{"compound": "Bi₄S₇Sn", "space_group": "Cm", "method": "r²SCAN", "unit cell volume [Å³]": 634.3, "number of atoms in the cell": 24}
{"compound": "θ-NTa", "method": "GGA-PBE", "unit cell volume (2 atoms) [Å³]": 21.85}
{"compound": "CaS₆SrW₂", "space_group": "P4/mmm", "method": "SevenNet-l3i5 (machine-learned potential)", "remark": "doubtful: it relaxed to a cell whose proportions differ from the given one's by over 8%", "unit cell volume [Å³]": 219.4, "number of formula units Z": 1}
{"compound": "r-BS", "space_group": "R-3m", "method": "r2SCAN+D4", "unit cell volume (hexagonal axes, Z = 6) [Å³]": 163.5}
{"compound": "low-temperature monoclinic BiO₄P", "method": "r²SCAN", "unit cell volume [Å³]": 297.1, "number of formula units Z": 4, "volume per atom [Å³]": 12.38}
{"compound": "Ca₂S₃SeSn₂", "space_group": "I4/mmm", "method": "r2SCAN+rVV10", "unit cell volume (16 atoms) [Å³]": 389.1}
{"compound": "F₆FeLa", "space_group": "Fm3̄m", "method": "r2SCAN+U", "unit cell volume [Å³]": 623.0, "number of formula units Z": 4}
{"compound": "Mn₂Ru₃Sn", "space_group": "P3̄m1", "method": "r²SCAN", "unit cell volume (Z = 1) [Å³]": 86.94}